{"compound": "Pb2CuCl6", "space_group": "P2_1/c", "method": "r²SCAN+rVV10", "unit cell volume [Å³]": 441.2, "number of atoms in the cell": 18, "volume per atom [Å³]": 24.51}
{"compound": "GdH2Cl", "space_group": "R-3m", "method": "r²SCAN+rVV10", "unit cell volume (hexagonal axes) [Å³]": 355.9, "number of formula units Z": 6}
{"compound": "NaLiSn4O6", "space_group": "P-3m1", "method": "DFT (PBE)", "unit cell volume [Å³]": 191.4, "number of atoms in the cell": 12, "volume per atom [Å³]": 15.95}
{"compound": "CaMgCo2Si2", "space_group": "P-3m1", "method": "DFT (PBEsol)", "unit cell volume [Å³]": 94.57, "number of atoms in the cell": 6}
{"compound": "ScAsO4", "space_group": "Pbcn", "method": "DFT (r2SCAN)", "unit cell volume [Å³]": 257.1, "number of formula units Z": 4}
{"compound": "Ag2InGaTe2Se2", "space_group": "C2", "method": "r²SCAN+rVV10", "unit cell volume (16 atoms) [Å³]": 460.8}
{"compound": "MgSe2", "space_group": "R-3m", "method": "DFT (r2SCAN)", "unit cell volume (hexagonal axes, Z = 3) [Å³]": 223.3}
{"compound": "Ti3SnC", "space_group": "Pm-3m", "method": "DFT (PBEsol)", "unit cell volume (Z = 1) [Å³]": 73.90}
{"compound": "HfCoAs2", "space_group": "P-3m1", "method": "DFT (r2SCAN)", "unit cell volume [Å³]": 67.92, "number of formula units Z": 1}
{"compound": "YAlCO", "space_group": "R-3m", "method": "hybrid DFT (HSE06)", "unit cell volume (hexagonal axes) [Å³]": 318.4, "number of atoms in the cell": 24, "volume per atom [Å³]": 13.27}
{"compound": "InBiO2", "space_group": "P4mm", "method": "DFT (r2SCAN)", "unit cell volume (Z = 1) [Å³]": 73.75}
{"compound": "TaNbN2", "space_group": "P-6", "method": "RPBE", "unit cell volume [Å³]": 142.4, "number of formula units Z": 3}